First-principles data

Crystal & Symmetry & Method & Volume of the unit cell (Z = 1) [Å³] & Volume per atom [Å³] \\
\hline
Be$_2$YN$_2$Cl & P-6m2 & SevenNet-l3i5+D3(BJ) (machine-learned potential) & 69.57 & 11.60 \\